DFT results

* Rb2CuNbTe4 (Fddd), start: r²SCAN: GW (G0W0 from r2SCAN) calculated band gap 1.4 eV
* BaGe2Br6 (C2/m): r2SCAN+rVV10 mean Bader basin volume (Ba) 27.6 Å³, mean Bader basin volume (Ge) 21.3 Å³, mean Bader basin volume (Br) 37.5 Å³